{"compound": "Mg3HfTi2Ag6", "space_group": "Cmmm", "method": "r2SCAN", "remark": "another spin order may be lower", "net magnetic moment [μB per formula unit]": 3.15}
{"compound": "PtAu", "space_group": "P63mc", "method": "r2SCAN", "net magnetic moment [μB per formula unit]": 0.00}
{"compound": "Hf2Ir2Co2ZnIn", "space_group": "P-4m2", "method": "PBEsol", "remark": "other calculations of this phase find no net moment", "net magnetic moment [μB per formula unit]": 1.07}
{"compound": "Zn2P2Se6", "space_group": "C2/m", "method": "r²SCAN+rVV10", "net magnetic moment [μB per formula unit]": 0.00}
{"compound": "YTe5", "space_group": "Cmcm", "method": "r²SCAN+rVV10", "net magnetic moment [μB per formula unit]": 0.00}
{"compound": "Li4FeN2", "space_group": "Immm", "method": "vdW-DF2", "remark": "doubtful: this method may have relaxed the cell to another structure than the given one", "net magnetic moment [μB per formula unit]": 1.62}
{"compound": "NiCo2TiO6", "space_group": "R3", "method": "PBEsol+U", "remark": "another spin order may be lower", "net magnetic moment [μB per formula unit]": 2.0}
{"compound": "MoZn4In8Sn3Sb15Te", "space_group": "Pm", "method": "r²SCAN+rVV10", "net magnetic moment [μB per formula unit]": 2.98}
{"compound": "MnFeCoAl2B2", "space_group": "P2/m", "method": "r2SCAN", "net magnetic moment [μB per formula unit]": 0.00}
{"compound": "LiCaMnF6", "space_group": "Cc", "method": "PBE+U", "remark": "another spin order may be lower", "net magnetic moment [μB per formula unit]": 4.00}
{"compound": "BaNi3FeO8", "space_group": "C2/m", "method": "r²SCAN+U", "net magnetic moment [μB per formula unit]": 0.00}
{"compound": "B2 NiMn", "method": "vdW-DF-cx", "net magnetic moment [μB per formula unit]": 4.35}